First-principles data

Q: What does r2SCAN give for Ag2Cl2F (Cc)?
A: The magnetic moment is 0.7 μB per formula unit.

Q: What does PBEsol give for MnFeSi (Cm)?
A: The total magnetic moment is 0.00 μB per formula unit.